DFT results

Within r²SCAN, PaGe3 (space group Pm-3m) is found to have a calculated band gap with spin-orbit coupling of 0.00 eV.
A random solid solution of B0.031Al0.969P (space group F-43m) was studied in HSE, where its calculated band gap with spin-orbit coupling equals 2.22 eV and its calculated gap bowing equals 1.20 eV.